Q: What does Boltzmann equation in the hybrid HSE06, with N's mass set to 56 give for Hf2InN in P6_3/mmc (temperature: 300, mass of: N, mass: 56.0) (remark: without scattering by electrons; metallic, and in good metals electrons carry most of the heat; the lattice part leaves out scattering by electrons, so may be too high)?
A: The lattice thermal conductivity along the b axis at room temperature from the Boltzmann transport equation in HSE06 with the atomic mass of one element changed is 18.51 W m-1 K-1 and the κ_lat,c (300 K, BTE, HSE06, mass substitution on one element) is 9.12 W m-1 K-1.